Calculated properties

r2SCAN with HSE06 band edges run on dibarium trisilicate (P21/c, #14), F_O, crystallographic site 4e, x/a = 0.23, y/b = 0.23, z/c = 0.48 finished: ZPL position for hole capture by a center of charge -1 = 4.48 eV, relaxation energy for hole capture in charge state -1 = 2.24 eV, peak photon energy emitted if hole capture by the -1 charge state is radiative = 2.24 eV, emission FWHM at 300 K for hole capture in charge state -1 = 0.93 eV